{"formula": "InZnCsAs2", "sg": "C2/m, monoclinic", "xc": "r²SCAN+rVV10 shifted to the HSE06 gap", "theoretical onset above band gap [eV]": 0.14, "onset of direct absorption at 10 per μm [eV]": 2.33, "direct absorption at 589 nm [per μm]": 7.2, "efficiency of an ideal solar cell 0.5 μm thick by direct absorption [%]": 28.3}
{"formula": "CaSnSe2", "sg": "I41/amd", "xc": "r²SCAN+rVV10", "energy of formation [eV per atom]": -1.4}
{"formula": "FeMn2Si", "sg": "F-43m, cubic", "xc": "r2SCAN", "density [g/cm³]": 7.13, "energy above competing phases [meV/atom]": 53, "cohesive energy [eV/atom]": 4.17, "states at Fermi level [per eV per atom]": 0.39}
{"formula": "TiNaKO3", "sg": "C2/c, monoclinic", "case": "electron carriers", "xc": "HSE06+SOC", "remark": "The electrons are so heavy that they may hop rather than move in bands, which the calculation assumes", "highest power factor over relaxation time (300 K) [×10¹⁰ W/(m K² s)]": 8.5, "highest power factor over relaxation time (600 K) [×10¹⁰ W/(m K² s)]": 15, "highest power factor over relaxation time (900 K) [×10¹⁰ W/(m K² s)]": 16}
{"formula": "Au2Ca6NS", "sg": "P2_1/c, monoclinic", "xc": "r²SCAN+rVV10", "electrons per atom (filled shells, Au 5d)": 9.9, "band centre from the Fermi level (filled shells, Au 5d) [eV]": -4.57, "electrons per atom (filled shells, N 2p)": 4.9, "band centre from the Fermi level (filled shells, N 2p) [eV]": -2.40, "electrons per atom (filled shells, S 3p)": 5.4, "band centre from the Fermi level (filled shells, S 3p) [eV]": -4.02}
{"formula": "SnZr4B2N2", "sg": "P-6m2, hexagonal", "xc": "r2SCAN", "volume [Å³ per atom]": 14}
{"formula": "BeAl2O4", "sg": "Pnma", "xc": "r²SCAN+D4", "elastic constant C33 [GPa]": 540, "elastic constant C44 [GPa]": 152, "elastic constant C66 [GPa]": 152}
{"formula": "Zn4Pt3PdSr2", "sg": "P-4m2, tetragonal", "xc": "r2SCAN", "mean Bader charge (Sr) [e]": 1.44, "mean Bader charge (Pd) [e]": -0.52, "mean Bader charge (Pt) [e]": -1.21, "mean Bader charge (Zn) [e]": 0.32}
{"formula": "monolayer WSSe (Se side down) in contact with Ti (10-11)", "xc": "r²SCAN+rVV10 with HSE06 band edges", "remark": "this method failed a lab check: a barrier's change between two contacts, against spectra", "electron barrier [eV]": 0.849, "hole barrier [eV]": 1.081}
{"formula": "SnSiO4", "sg": "Cmmm, orthorhombic", "xc": "rigid-ion Morse (force field)", "shear modulus (Hill average) [GPa]": 118.3, "Young's modulus (Hill average) [GPa]": 308.1, "Poisson's ratio (Hill average)": 0.302, "longitudinal speed of sound in a polycrystal [km/s]": 8.488, "transverse speed of sound in a polycrystal [km/s]": 4.521, "elastic Debye temperature [K]": 696.2}
{"formula": "Ta2SiP3", "sg": "P-4m2", "xc": "PBEsol", "density of states within about 0.2 eV of the Fermi level [states/eV per atom]": 0.259, "shear modulus (Hill average) [GPa]": 98.94, "Young's modulus (Hill average) [GPa]": 251.9, "elastic constant C11 [GPa]": 264.9, "elastic constant C12 [GPa]": 144.8, "elastic constant C13 [GPa]": 112.8}
{"formula": "HfHo3Na3S8", "sg": "R-3m, rhombohedral", "xc": "HSE06", "remark": "4f levels left out", "theoretical band gap [eV]": 2.9}